Calculated properties

When AlGa2Te3 (space group C2/m) is calculated with vdW-DF3-opt2, the calculated band gap of a free layer is 1.47 eV.